{"formula": "K2LiPdF6", "sg": "I4/mmm", "xc": "r²SCAN shifted to the HSE06 gap", "RI at 589 nm (polarization ⊥ c)": 1.64, "refractive index nc at 589 nm": 1.61}